With HSE06, we obtain for Al4GeSiTe2 in Cm a HSE06 birefringence at 248 nm of 0.975 and a HSE06 refractive index at 248 nm of 2.38.